ZnSiN2 in I-42d
functional: r2SCAN shifted to the HSE06 gap
optical absorption edge at 1 μm⁻¹ (direct transitions only): 4.86 eV
calculated blueshift of the absorption onset from the bandgap: 0.27 eV
optical absorption edge at 10 μm⁻¹ (direct transitions only): 5.84 eV
direct-transition absorption coefficient α(589 nm): 0.00 per μm
ideal solar cell efficiency η (thickness L = 0.5 μm, direct absorption): 0.0 %

PbZrO$_{3}$ in No. 74
functional: r2SCAN shifted to the HSE06 gap
optical absorption edge at 1 μm⁻¹ (direct transitions only): 3.35 eV
calculated blueshift of the absorption onset from the bandgap: 0.22 eV
optical absorption edge at 10 μm⁻¹ (direct transitions only): 4.45 eV
direct-transition absorption coefficient α(589 nm): 0.00 per μm
ideal solar cell efficiency η (thickness L = 0.5 μm, direct absorption): 1.7 %

Ag$_{3}$TaI$_{2}$F$_{6}$ in No. 12
functional: r2SCAN shifted to the HSE06 gap
optical absorption edge at 1 μm⁻¹ (direct transitions only): 4.32 eV
calculated blueshift of the absorption onset from the bandgap: 0.80 eV
optical absorption edge at 10 μm⁻¹ (direct transitions only): 4.84 eV
direct-transition absorption coefficient α(589 nm): 0.00 per μm
ideal solar cell efficiency η (thickness L = 0.5 μm, direct absorption): 0.1 %

MnSe in No. 129
functional: r2SCAN+rVV10 shifted to the HSE06 gap
optical absorption edge at 1 μm⁻¹ (direct transitions only): 3.05 eV
calculated blueshift of the absorption onset from the bandgap: 0.48 eV
optical absorption edge at 10 μm⁻¹ (direct transitions only): 3.24 eV
direct-transition absorption coefficient α(589 nm): 0.00 per μm
ideal solar cell efficiency η (thickness L = 0.5 μm, direct absorption): 3.3 %

BaYBS$_{4}$ in No. 11
functional: r2SCAN shifted to the HSE06 gap
optical absorption edge at 1 μm⁻¹ (direct transitions only): 3.41 eV
calculated blueshift of the absorption onset from the bandgap: 0.65 eV
optical absorption edge at 10 μm⁻¹ (direct transitions only): 4.21 eV
direct-transition absorption coefficient α(589 nm): 0.00 per μm
ideal solar cell efficiency η (thickness L = 0.5 μm, direct absorption): 1.6 %

C$_{15}$H$_{24}$Cl$_{2}$FeN$_{24}$O$_{8}$ in No. 146
functional: r2SCAN+rVV10 shifted to the HSE06 gap
optical absorption edge at 1 μm⁻¹ (direct transitions only): 4.27 eV
calculated blueshift of the absorption onset from the bandgap: 0.00 eV
optical absorption edge at 10 μm⁻¹ (direct transitions only): 4.31 eV
direct-transition absorption coefficient α(589 nm): 0.00 per μm
ideal solar cell efficiency η (thickness L = 0.5 μm, direct absorption): 0.0 %

LiSrB$_{3}$S$_{6}$ in No. 9
functional: r2SCAN shifted to the HSE06 gap
optical absorption edge at 1 μm⁻¹ (direct transitions only): 4.03 eV
calculated blueshift of the absorption onset from the bandgap: 0.11 eV
optical absorption edge at 10 μm⁻¹ (direct transitions only): 4.19 eV
direct-transition absorption coefficient α(589 nm): 0.00 per μm
ideal solar cell efficiency η (thickness L = 0.5 μm, direct absorption): 0.0 %

C$_{9}$H$_{9}$Br$_{3}$N$_{2}$O$_{3}$ in No. 2
functional: r2SCAN+rVV10 shifted to the HSE06 gap
optical absorption edge at 1 μm⁻¹ (direct transitions only): 4.36 eV
calculated blueshift of the absorption onset from the bandgap: 0.09 eV
optical absorption edge at 10 μm⁻¹ (direct transitions only): 4.36 eV
direct-transition absorption coefficient α(589 nm): 0.00 per μm
ideal solar cell efficiency η (thickness L = 0.5 μm, direct absorption): 0.0 %

C$_{7}$H$_{14}$Cl$_{2}$N$_{4}$O$_{2}$Zn in No. 2
functional: r2SCAN+rVV10 shifted to the HSE06 gap
optical absorption edge at 1 μm⁻¹ (direct transitions only): 5.79 eV
calculated blueshift of the absorption onset from the bandgap: 0.03 eV
optical absorption edge at 10 μm⁻¹ (direct transitions only): 5.83 eV
direct-transition absorption coefficient α(589 nm): 0.00 per μm
ideal solar cell efficiency η (thickness L = 0.5 μm, direct absorption): 0.0 %

C$_{8}$H$_{2}$Ag$_{5}$N$_{5}$O$_{9}$ in No. 2
functional: r2SCAN+rVV10 shifted to the HSE06 gap
optical absorption edge at 1 μm⁻¹ (direct transitions only): 2.96 eV
calculated blueshift of the absorption onset from the bandgap: 0.18 eV
optical absorption edge at 10 μm⁻¹ (direct transitions only): 3.17 eV
direct-transition absorption coefficient α(589 nm): 0.00 per μm
ideal solar cell efficiency η (thickness L = 0.5 μm, direct absorption): 4.8 %

MgCN$_{2}$ in No. 62
functional: r2SCAN shifted to the HSE06 gap
optical absorption edge at 1 μm⁻¹ (direct transitions only): 6.17 eV
calculated blueshift of the absorption onset from the bandgap: 0.44 eV
optical absorption edge at 10 μm⁻¹ (direct transitions only): 6.83 eV
direct-transition absorption coefficient α(589 nm): 0.00 per μm
ideal solar cell efficiency η (thickness L = 0.5 μm, direct absorption): 0.0 %

C16H24N6O8 in P-1
functional: r2SCAN+rVV10 shifted to the HSE06 gap
optical absorption edge at 1 μm⁻¹ (direct transitions only): 5.16 eV
calculated blueshift of the absorption onset from the bandgap: 0.18 eV
optical absorption edge at 10 μm⁻¹ (direct transitions only): 5.36 eV
direct-transition absorption coefficient α(589 nm): 0.00 per μm
ideal solar cell efficiency η (thickness L = 0.5 μm, direct absorption): 0.0 %

Cs3SmEr2Se6 in C2/m
functional: r2SCAN+rVV10 shifted to the HSE06 gap
remark: 4f levels left out
optical absorption edge at 1 μm⁻¹ (direct transitions only): 3.30 eV
calculated blueshift of the absorption onset from the bandgap: 0.74 eV
optical absorption edge at 10 μm⁻¹ (direct transitions only): 3.39 eV
direct-transition absorption coefficient α(589 nm): 0.00 per μm
ideal solar cell efficiency η (thickness L = 0.5 μm, direct absorption): 1.8 %

C$_{8}$H$_{7}$NO$_{3}$S in No. 11
functional: r2SCAN+rVV10 shifted to the HSE06 gap
optical absorption edge at 1 μm⁻¹ (direct transitions only): 4.62 eV
calculated blueshift of the absorption onset from the bandgap: 0.04 eV
optical absorption edge at 10 μm⁻¹ (direct transitions only): 4.88 eV
direct-transition absorption coefficient α(589 nm): 0.00 per μm
ideal solar cell efficiency η (thickness L = 0.5 μm, direct absorption): 0.0 %

Cs2SrCaF6 in P4/mmm
functional: r2SCAN shifted to the HSE06 gap
optical absorption edge at 1 μm⁻¹ (direct transitions only): 8.85 eV
calculated blueshift of the absorption onset from the bandgap: 0.18 eV
optical absorption edge at 10 μm⁻¹ (direct transitions only): 9.72 eV
direct-transition absorption coefficient α(589 nm): 0.00 per μm
ideal solar cell efficiency η (thickness L = 0.5 μm, direct absorption): 0.0 %

CaVO$_{2}$ in No. 166
functional: r2SCAN+U shifted to the HSE06 gap
optical absorption edge at 1 μm⁻¹ (direct transitions only): 3.42 eV
calculated blueshift of the absorption onset from the bandgap: 0.12 eV
optical absorption edge at 10 μm⁻¹ (direct transitions only): 4.10 eV
direct-transition absorption coefficient α(589 nm): 0.00 per μm
ideal solar cell efficiency η (thickness L = 0.5 μm, direct absorption): 1.6 %

RbPbBr$_{3}$ in No. 63
functional: r2SCAN+rVV10 shifted to the HSE06 gap
optical absorption edge at 1 μm⁻¹ (direct transitions only): 3.70 eV
calculated blueshift of the absorption onset from the bandgap: 0.15 eV
optical absorption edge at 10 μm⁻¹ (direct transitions only): 4.02 eV
direct-transition absorption coefficient α(589 nm): 0.00 per μm
ideal solar cell efficiency η (thickness L = 0.5 μm, direct absorption): 0.5 %

K2CeAlSi4O12 in C2/c
functional: r2SCAN+U shifted to the HSE06 gap
optical absorption edge at 1 μm⁻¹ (direct transitions only): 5.18 eV
calculated blueshift of the absorption onset from the bandgap: 1.61 eV
optical absorption edge at 10 μm⁻¹ (direct transitions only): 8.04 eV
direct-transition absorption coefficient α(589 nm): 0.00 per μm
ideal solar cell efficiency η (thickness L = 0.5 μm, direct absorption): 0.1 %

Mo2P4O15 in P21/c
functional: r2SCAN+U shifted to the HSE06 gap
optical absorption edge at 1 μm⁻¹ (direct transitions only): 3.38 eV
calculated blueshift of the absorption onset from the bandgap: 0.00 eV
optical absorption edge at 10 μm⁻¹ (direct transitions only): 4.87 eV
direct-transition absorption coefficient α(589 nm): 0.00 per μm
ideal solar cell efficiency η (thickness L = 0.5 μm, direct absorption): 0.8 %

RbInAl$_{2}$Br$_{8}$ in No. 148
functional: r2SCAN+rVV10 shifted to the HSE06 gap
optical absorption edge at 1 μm⁻¹ (direct transitions only): 4.51 eV
calculated blueshift of the absorption onset from the bandgap: 0.11 eV
optical absorption edge at 10 μm⁻¹ (direct transitions only): 4.85 eV
direct-transition absorption coefficient α(589 nm): 0.00 per μm
ideal solar cell efficiency η (thickness L = 0.5 μm, direct absorption): 0.0 %

K3NaMo2O8 in P-3m1
functional: r2SCAN shifted to the HSE06 gap
optical absorption edge at 1 μm⁻¹ (direct transitions only): 6.12 eV
calculated blueshift of the absorption onset from the bandgap: 0.05 eV
optical absorption edge at 10 μm⁻¹ (direct transitions only): 6.20 eV
direct-transition absorption coefficient α(589 nm): 0.00 per μm
ideal solar cell efficiency η (thickness L = 0.5 μm, direct absorption): 0.0 %

CsLaIn$_{2}$Br$_{6}$ in No. 146
functional: r2SCAN+rVV10 shifted to the HSE06 gap
optical absorption edge at 1 μm⁻¹ (direct transitions only): 4.07 eV
calculated blueshift of the absorption onset from the bandgap: 0.26 eV
optical absorption edge at 10 μm⁻¹ (direct transitions only): 4.21 eV
direct-transition absorption coefficient α(589 nm): 0.00 per μm
ideal solar cell efficiency η (thickness L = 0.5 μm, direct absorption): 0.0 %

C$_{14}$H$_{10}$CdN$_{12}$S$_{2}$ in No. 15
functional: r2SCAN+rVV10 shifted to the HSE06 gap
optical absorption edge at 1 μm⁻¹ (direct transitions only): 3.78 eV
calculated blueshift of the absorption onset from the bandgap: 0.07 eV
optical absorption edge at 10 μm⁻¹ (direct transitions only): 4.56 eV
direct-transition absorption coefficient α(589 nm): 0.00 per μm
ideal solar cell efficiency η (thickness L = 0.5 μm, direct absorption): 0.3 %

C$_{12}$H$_{10}$CoN$_{6}$O$_{6}$ in No. 14
functional: r2SCAN+rVV10 shifted to the HSE06 gap
optical absorption edge at 1 μm⁻¹ (direct transitions only): 4.31 eV
calculated blueshift of the absorption onset from the bandgap: 0.51 eV
optical absorption edge at 10 μm⁻¹ (direct transitions only): 4.73 eV
direct-transition absorption coefficient α(589 nm): 0.00 per μm
ideal solar cell efficiency η (thickness L = 0.5 μm, direct absorption): 0.0 %

CsSrInBr$_{6}$ in No. 149
functional: r2SCAN+rVV10 shifted to the HSE06 gap
optical absorption edge at 1 μm⁻¹ (direct transitions only): 4.28 eV
calculated blueshift of the absorption onset from the bandgap: 0.19 eV
optical absorption edge at 10 μm⁻¹ (direct transitions only): 4.48 eV
direct-transition absorption coefficient α(589 nm): 0.00 per μm
ideal solar cell efficiency η (thickness L = 0.5 μm, direct absorption): 0.0 %

C$_{14}$H$_{18}$I$_{2}$N$_{2}$P$_{2}$ in No. 4
functional: r2SCAN+rVV10 shifted to the HSE06 gap
optical absorption edge at 1 μm⁻¹ (direct transitions only): 2.80 eV
calculated blueshift of the absorption onset from the bandgap: 0.06 eV
optical absorption edge at 10 μm⁻¹ (direct transitions only): 2.81 eV
direct-transition absorption coefficient α(589 nm): 0.00 per μm
ideal solar cell efficiency η (thickness L = 0.5 μm, direct absorption): 6.9 %

AcF8KZn2 in I-4
functional: r2SCAN shifted to the HSE06 gap
optical absorption edge at 1 μm⁻¹ (direct transitions only): 7.73 eV
calculated blueshift of the absorption onset from the bandgap: 0.14 eV
optical absorption edge at 10 μm⁻¹ (direct transitions only): 8.60 eV
direct-transition absorption coefficient α(589 nm): 0.00 per μm
ideal solar cell efficiency η (thickness L = 0.5 μm, direct absorption): 0.0 %

InNb(PO$_{4}$)$_{2}$ in No. 12
functional: r2SCAN shifted to the HSE06 gap
optical absorption edge at 1 μm⁻¹ (direct transitions only): 2.96 eV
calculated blueshift of the absorption onset from the bandgap: 0.23 eV
optical absorption edge at 10 μm⁻¹ (direct transitions only): 4.26 eV
direct-transition absorption coefficient α(589 nm): 0.00 per μm
ideal solar cell efficiency η (thickness L = 0.5 μm, direct absorption): 5.3 %